{"compound": "CdScGaC2", "space_group": "P-4m2", "system": "on the lattice of MgScGaC2", "method": "PBEsol", "remark": "without LO-TO splitting", "maximum zone-center phonon frequency (no LO-TO splitting) [cm^-1]": 518}